| compound | space group | functional | constant-volume heat capacity at 50 K [J/(mol K)] | constant-volume heat capacity at 100 K [J/(mol K)] | constant-volume heat capacity at 200 K [J/(mol K)] | constant-volume heat capacity at 298 K [J/(mol K)] | constant-volume heat capacity at 600 K [J/(mol K)] | constant-volume heat capacity at 1000 K [J/(mol K)] |
|---|---|---|---|---|---|---|---|---|
| Zn2MnSbO6 | P1 | r²SCAN+U | 27 | 77 | 151 | 191 | 232 | 243 |
| MgGaAlSe4 | I-4 | r²SCAN+rVV10 | 52.5 | 100.8 | 145.6 | 160.3 | 170.8 | 172.9 |
| NaPrO2 | I41/amd | r2SCAN meta-GGA | 17.2 | 44.0 | 74.8 | 86.8 | 96.0 | 98.4 |
| vacancy-ordered double perovskite rubidium hexabromopalladate (Rb2PdBr6) | - | r²SCAN+rVV10 | 125.1 | 181.8 | 210.6 | 217.8 | 223.2 | 224.1 |
| Zn2InPN4 | Pmn21 | r2SCAN meta-GGA | 20.8 | 56.0 | 104.8 | 137.6 | 177.6 | 191.2 |
| trigonal CaCd2Sb2 | #164 | r²SCAN+rVV10 | 63.5 | 101.0 | 118.0 | 121.5 | 124.0 | 124.5 |
| tetragonal FeGe2 (iron digermanide) | #140 | r2SCAN meta-GGA | 17.4 | 45.6 | 65.1 | 70.2 | 73.5 | 74.4 |
| LaInTe2 | Amm2 | r²SCAN+rVV10 | 55.6 | 84.4 | 95.6 | 97.6 | 99.2 | 99.6 |